Calculated properties

## Rb$_{2}$AgNbS$_{4}$ (Fddd)
r²SCAN+rVV10 results
electron DOS effective mass: 6.2 m0
effective DOS N$_{c}$ (T = 300 K): 3.8e+20 per cm³
energy offset of the second conduction band from the first: 0.00 eV
hole mass: 1.8 m0
hole density-of-states effective mass: 3.3 m0
VB effective density of states at 300 K: 1.5e+20 per cm³